DFT results

Ag3Cu3P2S8 [P1] by r²SCAN (remark: signs depend on the cell's orientation) → Pockels tensor component r33 -0.35 pm/V, Pockels tensor component r52 -0.11 pm/V, Pockels tensor component r61 0.10 pm/V, Pockels tensor component r63 -0.06 pm/V, Pockels tensor component r41 0.03 pm/V, Pockels tensor component r12 -0.01 pm/V
Ag2GaBSe4 [I-4] by r²SCAN (remark: signs depend on the cell's orientation) → Pockels tensor component r41 -3.26 pm/V, Pockels tensor component r63 -2.48 pm/V, Pockels tensor component r51 2.33 pm/V, Pockels tensor component r13 2.03 pm/V